First-principles data

Crystal  Symmetry  Theory  Remark  Result
chalcopyrite AlAgTe2  -  HSE06+D3  -  unit cell volume 467.4 Å³; number of atoms in the cell 16; volume per atom 29.21 Å³
AlAuC2O6  R-3, No. 148  MACE-MPA-0 (machine-learned potential)  doubtful: it relaxed to a cell whose proportions differ from the given one's by over 8%  unit-cell volume (hexagonal axes) 340.8 Å³; number of formula units Z 3
OsBa2RbO6  P21/c, No. 14  r2SCAN  -  unit cell volume (Z = 2) 342.8 Å³
VGaO4  C2221, No. 20  r2SCAN+U  -  unit cell volume (Z = 4) 435.6 Å³
GeS  R3m  PBE  -  cell volume V (hexagonal axes, Z = 3) 126.1 Å³
CdAg2GeS2TeSe  P1, No. 1  PBEsol  -  volume of the conventional unit cell (Z = 1) 199.7 Å³
NiPtFe2  I4/mmm, No. 139  PBEsol  -  cell volume (Z = 2) 97.08 Å³; volume per atom 12.14 Å³
Al4GaN5  Imm2, No. 44  PBEsol  doubtful: it relaxed to a cell whose proportions differ from the given one's by over 8%  volume of the conventional unit cell 213.1 Å³; number of formula units Z 2; volume per atom 10.66 Å³
GaPd2Sr2  Immm, No. 71  MACE-MPA-0 (machine-learned potential)  -  unit cell volume 247.0 Å³; number of formula units Z 2
CeNi2Al3  P6/mmm  vdW-DF-cx  -  conventional cell volume (6 atoms) 95.76 Å³
Mn3Si  I4mm, No. 107  r2SCAN  -  cell volume (Z = 2) 100.8 Å³; volume per atom 12.60 Å³
Li2Pb3HfS6  C2/m  r2SCAN  -  volume of the unit cell 542.6 Å³; number of atoms in the cell 24; volume per atom 22.61 Å³
MnSi2  P4/mmm, No. 123  r2SCAN  -  conventional cell volume 38.37 Å³; number of formula units Z 1; volume per atom 12.79 Å³
Ga4YLi  P-6m2, No. 187  SevenNet-0 (machine-learned potential)  -  conventional cell volume 113.0 Å³; number of formula units Z 1
ReTc3  P63/mmc  r2SCAN  -  cell volume V 114.6 Å³; number of atoms in the cell 8
elpasolite ScNaCs2Br6  Fm-3m, No. 225  r2SCAN+rVV10  -  unit cell volume (40 atoms) 1322 Å³; volume per atom 33.06 Å³
SnInTlHgI4  Cm, No. 8  OFR2  -  cell volume V 590.3 Å³; number of formula units Z 2
RuZn3O5  Pmma, No. 51  r2SCAN  -  cell volume 202.1 Å³; number of formula units Z 2; volume per atom 11.23 Å³
Ba4Zn3Fe2Si3O16  P1  r2SCAN  -  cell volume (Z = 2) 831.6 Å³
Zn3Cd3S5Se  Cm, No. 8  PBEsol  -  volume of the conventional unit cell 536.0 Å³; number of formula units Z 2
ordered Ba0.5Sr0.5Ga1.5Al0.5  P3m1, No. 156  PET-OMAD-S (machine-learned potential)  -  unit cell volume 161.4 Å³; number of atoms in the cell 6; volume per atom 26.90 Å³
Si-II  -  GFN1-xTB (tight binding)  -  volume of the conventional unit cell 67.28 Å³; number of atoms in the cell 4
SnPt4Ti4Si3  P-43m, No. 215  PET-OMAD-S (machine-learned potential)  -  unit-cell volume 207.7 Å³; number of formula units Z 1
SnAu2MgSSe3  Cm, No. 8  PET-OMat-S (machine-learned potential)  -  unit-cell volume 428.2 Å³; number of atoms in the cell 16